Computed values

With HSE06 with spin–orbit coupling, we obtain for p-type transport in Pd<sub>2</sub>GeO<sub>6</sub> [C2/m] a Seebeck coefficient at 900 K (doping 1e+18 per cm³) of 840 μV/K, a Seebeck coefficient at 900 K (doping 1e+19 per cm³) of 642 μV/K, a Seebeck coefficient at 900 K (doping 1e+20 per cm³) of 444 μV/K and a Seebeck coefficient at 900 K (doping 1e+21 per cm³) of 248 μV/K.
With HSE06 with spin–orbit coupling, we obtain for conduction electrons in Pt(SO<sub>4</sub>)<sub>2</sub> [C2/m] a Seebeck coefficient at 900 K (doping 1e+18 per cm³) of -786 μV/K, a Seebeck coefficient at 900 K (doping 1e+19 per cm³) of -588 μV/K, a Seebeck coefficient at 900 K (doping 1e+20 per cm³) of -390 μV/K and a Seebeck coefficient at 900 K (doping 1e+21 per cm³) of -197 μV/K.
Calculations on conduction electrons in TiGeO<sub>4</sub> [Cmmm] with HSE06 with spin–orbit coupling yield a Seebeck coefficient at 900 K (doping 1e+18 per cm³) of -598 μV/K, a Seebeck coefficient at 900 K (doping 1e+19 per cm³) of -401 μV/K, a Seebeck coefficient at 900 K (doping 1e+20 per cm³) of -215 μV/K and a Seebeck coefficient at 900 K (doping 1e+21 per cm³) of -93 μV/K.
With r²SCAN with spin–orbit coupling, we obtain for p-type transport in SnGeO<sub>3</sub> [P2<sub>1</sub>/c] a Seebeck coefficient at 900 K (doping 1e+18 per cm³) of 709 μV/K, a Seebeck coefficient at 900 K (doping 1e+19 per cm³) of 511 μV/K, a Seebeck coefficient at 900 K (doping 1e+20 per cm³) of 314 μV/K and a Seebeck coefficient at 900 K (doping 1e+21 per cm³) of 127 μV/K.
With r²SCAN with spin–orbit coupling, we obtain for conduction electrons in MgRuSn<sub>4</sub> [I4/mcm] (remark: The undoped crystal's own electrons and holes change the coefficient by 10 μV/K or more up to 10²¹ per cm³ at 300 K, up to 10²¹ at 600 K and up to 10²¹ at 900 K, and the second set's often at heavier doping and lower temperature too. Those values hang on the overlap, and on giving electrons and holes the same relaxation time. HSE06 gives these bands no gap) a Seebeck coefficient at 900 K (doping 1e+18 per cm³) of -1 μV/K, a Seebeck coefficient at 900 K (doping 1e+19 per cm³) of -1 μV/K, a Seebeck coefficient at 900 K (doping 1e+20 per cm³) of -3 μV/K and a Seebeck coefficient at 900 K (doping 1e+21 per cm³) of -20 μV/K.
With HSE06 with spin–orbit coupling, we obtain for p-type transport in SnTeSe<sub>4</sub> [C2/m] a Seebeck coefficient at 900 K (doping 1e+18 per cm³) of -44 μV/K, a Seebeck coefficient at 900 K (doping 1e+19 per cm³) of 215 μV/K, a Seebeck coefficient at 900 K (doping 1e+20 per cm³) of 284 μV/K and a Seebeck coefficient at 900 K (doping 1e+21 per cm³) of 122 μV/K.
With r²SCAN with spin–orbit coupling, we obtain for p-type transport in K<sub>2</sub>C<sub>2</sub>O<sub>4</sub>·H<sub>2</sub>O [C2/c] (remark: The holes are so heavy that they may hop rather than move in bands, which the calculation assumes) a Seebeck coefficient at 900 K (doping 1e+18 per cm³) of 865 μV/K, a Seebeck coefficient at 900 K (doping 1e+19 per cm³) of 666 μV/K, a Seebeck coefficient at 900 K (doping 1e+20 per cm³) of 468 μV/K and a Seebeck coefficient at 900 K (doping 1e+21 per cm³) of 270 μV/K.
With r²SCAN with spin–orbit coupling, we obtain for conduction electrons in cubic struvite analogue CsMgAsO<sub>4</sub>·6H<sub>2</sub>O a Seebeck coefficient at 900 K (doping 1e+18 per cm³) of -552 μV/K, a Seebeck coefficient at 900 K (doping 1e+19 per cm³) of -354 μV/K and a Seebeck coefficient at 900 K (doping 1e+20 per cm³) of -170 μV/K.
Calculations on p-type transport in antifluorite Na<sub>2</sub>Te with HSE06 with spin–orbit coupling yield a Seebeck coefficient at 900 K (doping 1e+18 per cm³) of 775 μV/K, a Seebeck coefficient at 900 K (doping 1e+19 per cm³) of 576 μV/K, a Seebeck coefficient at 900 K (doping 1e+20 per cm³) of 379 μV/K and a Seebeck coefficient at 900 K (doping 1e+21 per cm³) of 192 μV/K.
With HSE06 with spin–orbit coupling, we obtain for conduction electrons in MgS<sub>2</sub> [Pa-3] a Seebeck coefficient at 900 K (doping 1e+18 per cm³) of -785 μV/K, a Seebeck coefficient at 900 K (doping 1e+19 per cm³) of -586 μV/K, a Seebeck coefficient at 900 K (doping 1e+20 per cm³) of -389 μV/K and a Seebeck coefficient at 900 K (doping 1e+21 per cm³) of -197 μV/K.
Calculations on holes in Ga2Si2O7 [P21/c] with r²SCAN with spin–orbit coupling (remark: The holes are so heavy that they may hop rather than move in bands, which the calculation assumes) yield a Seebeck coefficient at 900 K (doping 1e+18 per cm³) of 881 μV/K, a Seebeck coefficient at 900 K (doping 1e+19 per cm³) of 683 μV/K, a Seebeck coefficient at 900 K (doping 1e+20 per cm³) of 484 μV/K and a Seebeck coefficient at 900 K (doping 1e+21 per cm³) of 285 μV/K.
Calculations on p-type transport in LiBa<sub>2</sub>Si<sub>3</sub> [Fddd] with HSE06 with spin–orbit coupling yield a Seebeck coefficient at 900 K (doping 1e+20 per cm³) of 146 μV/K and a Seebeck coefficient at 900 K (doping 1e+21 per cm³) of 103 μV/K.